DFT results

* monoclinic Ga2(SO4)(TeO3)(OH)2 (P21/m, no. 11): r2SCAN+rVV10 depth of the monolayer valence band maximum below the vacuum level 7.91 eV, E_vac − E_CBM (monolayer) 4.40 eV, vertical distance between the top and bottom atoms of a layer 8.28 angstrom, bulk interlayer spacing 6.92 angstrom, closest atomic contact between neighboring layers 2.59 angstrom
* monoclinic AsP (C2/m, no. 12): r2SCAN+rVV10 depth of the monolayer valence band maximum below the vacuum level 6.04 eV, E_vac − E_CBM (monolayer) 3.98 eV, vertical distance between the top and bottom atoms of a layer 1.43 angstrom, layer strain upon isolation from the bulk -5.7 %, bulk interlayer spacing 3.38 angstrom, closest atomic contact between neighboring layers 3.01 angstrom
* Tl2TeO3 (P21/c): r2SCAN+rVV10 depth of the monolayer valence band maximum below the vacuum level 5.21 eV, E_vac − E_CBM (monolayer) 1.93 eV, vertical distance between the top and bottom atoms of a layer 3.50 angstrom, bulk interlayer spacing 5.51 angstrom, closest atomic contact between neighboring layers 2.94 angstrom